Calculated properties

Formula; Symmetry; Theory; Result
Cs2V3MoF12; #166; r2SCAN+U; "occupation n_5p per Cs atom 6.0; Cs 5p-band center vs. E_F (occupied states) -9.65 eV; occupation n_3d per V atom 3.2; V 3d-band center vs. E_F (occupied states) -1.88 eV; occupation n_4d per Mo atom 3.8; Mo 4d-band center vs. E_F (occupied states) -4.89 eV"
ScGaAl2; #123; DFT (r2SCAN); "occupation n_3d per Sc atom 2.2; Sc 3d-band center vs. E_F (occupied states) -2.24 eV; occupation n_4s per Ga atom 1.1; Ga 4s-band center vs. E_F (occupied states) -6.92 eV; occupation n_4p per Ga atom 2.3; Ga 4p-band center vs. E_F (occupied states) -3.68 eV"
EuGe2VO7; #5; r2SCAN+U; "occupation n_5d per Eu atom 1.0; Eu 5d-band center vs. E_F (occupied states) -4.65 eV; occupation n_4f per Eu atom 6.4; Eu 4f-band center vs. E_F (occupied states) -0.88 eV; occupation n_4s per Ge atom 0.5; Ge 4s-band center vs. E_F (occupied states) -8.99 eV"
K8SnP4; #227; r2SCAN+rVV10; "occupation n_3p per K atom 6.0; DOS-weighted average of E − E_VBM over occupied K 3p states -14.47 eV; occupation n_5s per Sn atom 1.3; DOS-weighted average of E − E_VBM over occupied Sn 5s states -7.23 eV; occupation n_5p per Sn atom 2.4; occupation n_3p per P atom 4.5"